r²SCAN with spin–orbit coupling predicts that ScAsSe in Pnma has a valence-band spin splitting of 0.00 meV, a valence-band linear Rashba/Dresselhaus spin-splitting coefficient of 0.00 eV Å, a spin-orbit-induced spin splitting in the conduction band of 0.00 meV and a k-linear conduction-band spin-splitting coefficient of 0.00 eV Å.
r²SCAN gives Mg2Ti3O8 in C2/m a mean Bader charge on magnesium atoms of 1.78 e, a mean Bader charge on titanium atoms of 2.31 e and a mean Bader charge on oxygen atoms of -1.31 e.